Calculated properties

r2SCAN+rVV10 gives CdMnGa4Se8 (P-4, tetragonal) a unit cell volume of 351.1 Å³ and a number of formula units Z of 1.

BEEF-vdW gives BaInAl3 (F222, orthorhombic) a unit cell volume (Z = 4) of 508.5 Å³.

TPSS predicts that Mg2Bi3As (C2, monoclinic) (remark: doubtful: it relaxed to a cell whose proportions differ from the given one's by over 8%) has a unit cell volume of 361.4 Å³ and a number of formula units Z of 2.

PBE predicts that ordered Li2Se0.75S0.25 (Pm-3m, cubic) has a volume of the conventional unit cell of 208.5 Å³, a number of atoms in the cell of 12 and a volume per atom of 17.37 Å³.

r2SCAN+U gives ZnTiF6 (R-3, rhombohedral) a unit cell volume (hexagonal axes) of 310.8 Å³ and a number of formula units Z of 3.

PBE gives Ti2SnO6 (C222, orthorhombic) a volume of the unit cell (18 atoms) of 385.1 Å³.

r2SCAN+D3(BJ) predicts that InGaPAs (P3m1, trigonal) has a cell volume V of 191.2 Å³, a number of atoms in the cell of 8 and a volume per atom of 23.90 Å³.

r2SCAN+rVV10 predicts that ZnBeGe2N4 (I-4) has a unit-cell volume (Z = 2) of 163.5 Å³.

r2SCAN+rVV10 predicts that C20H14O10Zn (P-1, triclinic) has a unit cell volume of 412.6 Å³ and a number of formula units Z of 1.

r2SCAN predicts that full-Heusler NbFe2Al has a unit cell volume (Z = 4) of 202.5 Å³.

HISS predicts that CsClF6 (R-3m, rhombohedral) has a unit cell volume (hexagonal axes, 24 atoms) of 454.1 Å³ and a volume per atom of 18.92 Å³.

PBEsol gives NbN (Fm-3m) a cell volume V of 83.92 Å³ and a number of formula units Z of 4.